DFT results

r²SCAN0 run on Ti2Ga [P63/mmc] finished: spin magnetic moment of Ti = 1.49 Bohr magnetons
DFT-r2SCAN run on Heusler Co₂SnTi [Fm-3m] finished: spin magnetic moment of Ti = 0.24 Bohr magnetons